Simulation summary

* Hf3ZrN4 [Pm-3m]: r²SCAN cell volume V 92.98 Å³, number of formula units Z 1
* Cd2ZnS3 [Cmc21]: r²SCAN unit-cell volume 559.2 Å³, number of formula units Z 4
* Ge2BiSbTe5 [R3m, rhombohedral]: rev-vdW-DF2 cell volume (hexagonal axes) 844.0 Å³, number of formula units Z 3, volume per atom 31.26 Å³
* Ga3Al2AsSb4 [Imm2, orthorhombic]: GGA-PBEsol unit cell volume 553.2 Å³, number of formula units Z 2
* Na3AgO2 [Ibam, orthorhombic]: r²SCAN conventional cell volume (24 atoms) 346.6 Å³
* TiMnRuSn [F-43m, cubic]: GGA-PBEsol cell volume 232.2 Å³, number of formula units Z 4
* 2H-AuAlO2 [P63/mmc, hexagonal]: LAK cell volume 92.14 Å³, number of atoms in the cell 8
* In2AuSn [P3m1, trigonal]: SevenNet-l3i5 (machine-learned potential) unit-cell volume (Z = 1) 104.0 Å³
* Zr4CrCN4 [Imm2, orthorhombic]: MACE-MPA-0 (machine-learned potential) conventional cell volume 234.4 Å³, number of atoms in the cell 20, volume per atom 11.72 Å³
* CuGa3O6 [Ia-3, cubic]: r²SCAN cell volume 791.2 Å³, number of formula units Z 8
* TiZrS3Se [Cm, monoclinic]: r2SCAN+D3(BJ)-ATM unit cell volume 262.2 Å³, number of formula units Z 2
* SnSi5C6 [P3m1, trigonal]: GGA-PBE unit cell volume (Z = 1) 137.0 Å³
* CuScS2 [Pmn21]: GGA-PBE unit-cell volume (Z = 2) 168.6 Å³
* Nb4GaC2 [Cmcm]: r²SCAN unit cell volume (Z = 4) 390.6 Å³
* Cd2CuO3 [Immm, orthorhombic]: PET-OMAD-S (machine-learned potential) unit-cell volume 143.6 Å³, number of atoms in the cell 12, volume per atom 11.96 Å³
* ordered Zr0.5Ti0.5O2 [P2/c, monoclinic]: GGA-PBE cell volume V (12 atoms) 157.7 Å³
* CdZn2S3 [P3m1, trigonal]: GGA-PBEsol unit-cell volume 126.0 Å³, number of formula units Z 1, volume per atom 20.99 Å³
* Ca3Sn2S7 [Pbam]: r²SCAN cell volume (24 atoms) 544.8 Å³
* FePO4 (ferric phosphate) [Cmcm, orthorhombic]: PET-OMat-S (machine-learned potential) unit cell volume (24 atoms) 269.4 Å³
* Mn4FeAl5 [P4/mmm, tetragonal]: GGA-PBEsol volume of the conventional unit cell 124.4 Å³, number of formula units Z 1, volume per atom 12.44 Å³
* λ-tantala [Pbam, orthorhombic]: r²SCAN unit cell volume (14 atoms) 172.6 Å³
* SnSSe [Cm, monoclinic]: GGA-PBEsol conventional cell volume 594.7 Å³, number of formula units Z 8
* LuInGa2O6 [Pna21, orthorhombic]: r²SCAN volume of the unit cell 476.0 Å³, number of atoms in the cell 40
* LaAlO3 [Imma]: GGA-PBEsol volume of the unit cell 216.6 Å³, number of formula units Z 4, volume per atom 10.83 Å³